Calculated properties

- Hf2S2SeTe [Pm]: PBE+D3(BJ) volume of the unit cell (6 atoms) 145.4 Å³
- ScNbFeSiGe [Cm]: MACE-MPA-0 (machine-learned potential) cell volume 314.1 Å³, number of formula units Z 4
- SrSnO3 [R-3]: r2SCANh unit cell volume (hexagonal axes, 30 atoms) 437.7 Å³, volume per atom 14.59 Å³
- SrCa2Au [Pnma]: PET-MAD-S 1.6 (machine-learned potential) cell volume (16 atoms) 560.3 Å³
- AuBiW2O8 [P-1]: PET-MAD-S 1.6+D3(BJ) (machine-learned potential) volume of the unit cell 164.4 Å³, number of formula units Z 1, volume per atom 13.70 Å³
- half-Heusler NbFeSb: PBEsol, at 300 K with vibrations, on the crystal relaxed again in that cell volume 205.7 Å³, number of formula units Z 4, volume per atom 17.14 Å³
- Cs6Ni5F16 [Cmce]: r²SCAN unit cell volume (108 atoms) 1921 Å³
- In4Te2SeS [Cm]: PET-MAD-S 1.6+D3(BJ) (machine-learned potential) unit cell volume (16 atoms) 502.8 Å³
- D022 MoNi3: r²SCAN conventional cell volume 92.45 Å³, number of formula units Z 2
- In4NP2As [I-42m]: PET-OMat-S (machine-learned potential) conventional cell volume 771.3 Å³, number of atoms in the cell 32
- RbInGeCl6 [P-1]: r²SCAN unit cell volume (Z = 8) 2249 Å³
- B2 RuAl [Pm-3m]: GGA-PBE unit cell volume 27.30 Å³, number of formula units Z 1
- YInGaN3 [Imm2]: r²SCAN cell volume (12 atoms) 148.2 Å³
- NpSeO5 [P21/m]: rVV10 cell volume V (14 atoms) 212.8 Å³
- Mg2ZrTiO6 [I4mm]: GGA-PBEsol cell volume 265.6 Å³, number of atoms in the cell 20
- NbN2 [Immm]: r²SCAN volume of the unit cell 154.4 Å³, number of atoms in the cell 12
- HfTiSO [P3m1]: LDA unit cell volume 50.71 Å³, number of atoms in the cell 4
- BaCaZrTiO6 [F-43m]: SevenNet-0 (machine-learned potential) unit cell volume 545.2 Å³, number of formula units Z 4, volume per atom 13.63 Å³
- In2Ga2Se3Te3 [P2/m]: rev-vdW-DF2 conventional cell volume 268.7 Å³, number of formula units Z 1, volume per atom 26.87 Å³
- Hf2TiMo3C2 [P3m1]: GGA-PBEsol unit cell volume 116.8 Å³, number of formula units Z 1
- ThOBr2 [P63/mmc]: rev-vdW-DF2 unit cell volume 200.9 Å³, number of formula units Z 2, volume per atom 25.11 Å³
- ordered GeAs0.75P1.25 [Cm]: optB86b-vdW conventional cell volume 560.9 Å³, number of atoms in the cell 24
- LiTa6Nb12C15S6 [P31m]: r²SCAN unit-cell volume (40 atoms) 518.4 Å³
- 1T-PdTe2: SevenNet-0 (machine-learned potential) cell volume (Z = 1) 76.92 Å³